crystal	experiment	functional	remark	result
monoclinic HfO2(10-1) contacted by fcc Pt(100)	Pt on HfO2: Schottky barrier for electrons = 3.3 eV (film, from band gap minus valence band offset, XPS), Schottky barrier for holes = 2.8 eV (film, 298 K, insulator valence band top to Pt Fermi level, XPS valence band spectra)	r²SCAN+rVV10 with HSE06 band edges	this method failed a lab check: a barrier's change between two metals on one substrate	n-type barrier height 3.04 eV; p-type barrier height 2.62 eV
TiO2(101) [I41/amd] contacted by fcc Au(111), coincidence cell 2	Au on TiO2: Schottky barrier for electrons = 1 eV (film, approximate, air pressure lowered to 40 mbar, current-voltage)	r²SCAN+rVV10 with HSE06 band edges	this method failed a lab check: a barrier's change between two metals on one substrate	n-type barrier height 0.297 eV; p-type barrier height 3.30 eV
cubic BP(110) contacted by cubic BaMoO3(110)	-	r²SCAN+rVV10 with HSE06 band edges	this method failed a lab check: a barrier's change between two metals on one substrate	n-type barrier height 1.33 eV; p-type barrier height 0.62 eV
Pnma NiGe(101) on P42/mnm MnO2(110)	-	r²SCAN+rVV10 with HSE06 band edges	this method failed a lab check: a barrier's change between two metals on one substrate	n-type barrier height 0.39 eV; p-type barrier height 1.38 eV
cubic Cs2SnCl6(111) contacted by fcc Ag(111)	-	r²SCAN+rVV10 with HSE06 band edges	this method failed a lab check: a barrier's change between two metals on one substrate	n-type barrier height 0.398 eV; p-type barrier height 3.52 eV
antifluorite K2S(110) contacted by A15 Nb3Te(110)	-	r²SCAN+rVV10 with HSE06 band edges	this method failed a lab check: a barrier's change between two metals on one substrate	n-type barrier height 0.431 eV; p-type barrier height 2.92 eV
amorphous Nd0.6Sc0.4O1.5 on 4H-SiC	-	r²SCAN with hybrid band edges	a learned potential made the glass; this method failed a lab check: barrier for electrons; 4f levels left out	conduction band offset E_c(Nd0.6Sc0.4O1.5) − E_c(4H-SiC) 0.0800 eV
Cu2Sb on GaN(10-10)	-	r²SCAN with HSE06 band edges	this method failed its lab check	n-type barrier height 1.02 eV; p-type barrier height 2.13 eV